Calculated properties

As measured, unstrained NaBr (NaCl structure, Fm-3m) has a band gap of 7.5 eV (approximate value). rSCAN gives rock-salt sodium bromide [Fm-3m] (under uniaxial strain of -1% in the [110] direction) a calculated minimum direct band gap of 4.828 eV.
HSE predicts that GaAl4N2P3 [R3m] has a calculated minimum direct band gap of 0.469 eV.